Crystal; Symmetry; Method; Formation energy [eV/atom]
Sc2NiPtGa4; No. 38; r2SCAN meta-GGA; -0.81